Computed values

compound & symmetry & functional & result \\
\hline
LaAgZn3 & P63/mmc & r2SCAN & conventional cell volume 202.5 Å³; number of atoms in the cell 10; volume per atom 20.25 Å³ \\
monoclinic In2 N5 Sc2 Y1 & Cm, no. 8 & PBE & volume of the conventional unit cell (20 atoms) 256.1 Å³ \\